CaMg$_{6}$NiO$_{8}$ (P4/mmm, No. 123), T/K = 300
functional: r²SCAN+U
3rd-order/2nd-order force ratio in percent for thermal displacements with classical statistics: 13
Γ$_{4ph}$ as a percentage of Γ$_{total}$ for heat-carrying phonons: 7

KO$_{3}$RbSe (P$\bar{3}$m1, No. 164)
functional: DFT-r2SCAN
mean Rb Bader volume: 26.6 Å³
mean K Bader volume: 19.1 Å³
mean Se Bader volume: 19.4 Å³
mean O Bader volume: 17.9 Å³

CoH$_{6}$KSr (F$\bar{4}$3m, No. 216), barium on the potassium site (Ba$_\text{K}$), chemical potential limit: equilibrium with host decomposition phases
functional: r²SCAN with HSE06 band edges
charge-state +1 formation energy (E$_{F}$ at the VB maximum): -3.36 eV
charge-state 0 formation energy (E$_{F}$ at the VB maximum): 0.81 eV

Ga7Al3 (P-1)
functional: DFT-r2SCAN
volume-specific absorption cross-section σ$_{abs}$/V of a small sphere in H₂O (400–700 nm): 3.4 μm²/μm³
volume-specific absorption cross-section σ$_{abs}$/V of a small sphere in H₂O (700–1350 nm): 1.1 μm²/μm³

Ba3Si2As4 (C2/c), at 300 K
functional: r²SCAN+rVV10
cutoff frequency for 50% of the phonon heat transport: 33 cm^-1
cutoff frequency for 90% of the phonon heat transport: 95 cm^-1

F$_{4}$KMn (P2$_{1}$/c, No. 14), T/K = 300
functional: r²SCAN+U
heat-carrier mean free path (median): 2.8 nm
median phonon group velocity (heat-carrying modes): 2.2 km s⁻¹
median τ of heat-carrying phonons: 1.2 ps

Au$_{5}$Mg (C2/m, No. 12)
functional: DFT-r2SCAN
V$_{zz}$(Mg): 0.15 ×10²¹ V/m²
(V$_{xx}$ − V$_{yy}$)/V$_{zz}$ at the Mg site: 0.59
Mg quadrupolar coupling constant C$_{Q}$ (absolute value): 0.705 MHz
position of the highest-frequency peak in the magnesium NQR spectrum: 0.200 MHz

Al$_{2}$CuTi$_{3}$ (P3m1, No. 156)
functional: PET-OMAD-S (machine-learned potential)
remark: without LO-TO splitting
highest-frequency Γ mode without LO–TO splitting: 330 cm^-1